GGA-PBEsol gives NiAs-type nickel(II) telluride (NiTe) (No. 194) an absolute entropy at 298.15 K of 77.30 J/(mol K). When it is measured, the standard entropy is 80.1 J/(mol K) (298 K). PET-OMAD-S (machine-learned potential) gives Sc3YSb4 (No. 221) a directionally averaged linear coefficient of thermal expansion (CTE) at 300 K of 9.828 ppm/°C, an overall Grueneisen parameter (T = 300 K) of 1.283, a heat capacity at 300 K under constant pressure of 193.44 J/(mol K) and an absolute entropy at 298.15 K of 298.40 J/(mol K). a learned potential, quasi-harmonic to first order, at constant pressure, on a structure that the potential relaxed and DFT didn't gives TiCoB3 (Cmcm) a heat capacity at constant pressure at 300 K by a learned potential of 80.0 J/(mol K). PET-MAD, harmonic, at constant volume, on a structure that the potential relaxed and DFT didn't gives NaRh2As2 (I4/mmm) (element: Na) a MLIP harmonic C_V(298 K) of 118.0 J/(mol K).